Calculated properties

rhombohedral As3ScSe6 [R3m, #160] / rVV10 / cell volume (hexagonal axes): 727.0 Å³ / number of formula units Z: 3 / volume per atom: 24.23 Å³
tetragonal Au2CaSn7 [I4/mmm, #139] / DFT-PBEsol / cell volume: 511.6 Å³ / number of formula units Z: 2 / volume per atom: 25.58 Å³
monoclinic C3CaZr5 [P21/m, #11] / DFT-r2SCAN / cell volume (Z = 8): 1362 Å³
MgZrIrCo [F-43m] / PET-OMat-S (machine-learned potential) / cell volume: 251.8 Å³ / number of atoms in the cell: 16